K2HfO3 (Cmc21) by HSE -> HSE06 frequency of the strongest IR mode 371 cm^-1, maximum IR mode intensity calculated with HSE06 1121 km/mol per formula unit, HSE06 total integrated infrared absorption intensity per unit volume 27.32 km/mol per Å³, fraction of the total IR intensity in the strongest line (HSE06) 38 %, highest zone-centre vibrational wavenumber from HSE06, excluding the LO shift 736 cm^-1